{"compound": "orthorhombic CoMnO4", "space_group": "Pmc2_1", "method": "r²SCAN+U+rVV10", "one-dimensional rms displacement of Co atoms at 0 K [Å]": 0.035, "one-dimensional rms displacement of Mn atoms at 0 K [Å]": 0.037, "one-dimensional rms displacement of O atoms at 0 K [Å]": 0.051}
{"compound": "SnSi2S6", "space_group": "C2/c", "method": "r2SCAN", "one-dimensional rms displacement of Sn atoms at 0 K [Å]": 0.041, "one-dimensional rms displacement of Si atoms at 0 K [Å]": 0.050, "one-dimensional rms displacement of S atoms at 0 K [Å]": 0.059}
{"compound": "glaserite-type Na3Fe(PO4)2", "method": "r²SCAN+U", "one-dimensional rms displacement of Na atoms at 0 K [Å]": 0.070, "one-dimensional rms displacement of Fe atoms at 0 K [Å]": 0.040, "one-dimensional rms displacement of P atoms at 0 K [Å]": 0.040, "one-dimensional rms displacement of O atoms at 0 K [Å]": 0.060}
{"compound": "ErS2", "space_group": "P21/c", "method": "r2SCAN", "one-dimensional rms displacement of Er atoms at 0 K [Å]": 0.034, "one-dimensional rms displacement of S atoms at 0 K [Å]": 0.050}
{"compound": "monoclinic SnGeOF2", "space_group": "C2/m", "method": "r²SCAN+rVV10", "one-dimensional rms displacement of Sn atoms at 0 K [Å]": 0.043, "one-dimensional rms displacement of Ge atoms at 0 K [Å]": 0.046, "one-dimensional rms displacement of O atoms at 0 K [Å]": 0.063, "one-dimensional rms displacement of F atoms at 0 K [Å]": 0.075}
{"compound": "SrCa2N2", "space_group": "P-3m1", "method": "r2SCAN", "one-dimensional rms displacement of Sr atoms at 0 K [Å]": 0.049, "one-dimensional rms displacement of Ca atoms at 0 K [Å]": 0.050, "one-dimensional rms displacement of N atoms at 0 K [Å]": 0.066}
{"compound": "trigonal MgNiCoF6", "space_group": "P-31c", "method": "r²SCAN+U", "one-dimensional rms displacement of Mg atoms at 0 K [Å]": 0.050, "one-dimensional rms displacement of Ni atoms at 0 K [Å]": 0.040, "one-dimensional rms displacement of Co atoms at 0 K [Å]": 0.042, "one-dimensional rms displacement of F atoms at 0 K [Å]": 0.059}
{"compound": "cubic CuMnCr4S8", "space_group": "F-43m", "method": "r2SCAN", "one-dimensional rms displacement of Cu atoms at 0 K [Å]": 0.047, "one-dimensional rms displacement of Mn atoms at 0 K [Å]": 0.045, "one-dimensional rms displacement of Cr atoms at 0 K [Å]": 0.043, "one-dimensional rms displacement of S atoms at 0 K [Å]": 0.048}